Calculated properties

* InGa5BN7 (R3m): HSE06 cell volume (hexagonal axes, Z = 3) 468.2 Å³
* Cd₂Cs₂PSb (P4mm, tetragonal): r²SCAN cell volume 200.6 Å³, number of formula units Z 1
* PtGeO₃ (Pm, monoclinic): r²SCAN cell volume 835.2 Å³, number of formula units Z 16, volume per atom 10.44 Å³
* gadolinium oxycarbonate (Pbcn, orthorhombic): r²SCAN cell volume 387.8 Å³, number of formula units Z 4